| crystal | symmetry | theory | result |
|---|---|---|---|
| SrPbHf2O6 | I-42m | MACE-MPA-0 (machine-learned potential) | cell volume (Z = 2) 281.8 Å³ |
| AsGa₂In₂P₃ | No. 6 | GFN1-xTB (tight binding) | cell volume 194.0 Å³; number of formula units Z 1; volume per atom 24.25 Å³ |